First-principles data

Crystal, Space group, Case, Method, FWHM of the defect emission band at 300 K [eV], Huang–Rhys parameter S of the defect center
Pb3ZrTi2O9 (lead zirconium titanium oxide), Pmm2, Al dopant on a Ti site, "the study of a defect (r2SCAN, along one configuration coordinate)", 0.48, 15.5
rock-salt MgS, Fm-3m, Sn on S's site, "the study of a defect (r2SCAN, along one configuration coordinate)", 0.45, 14.7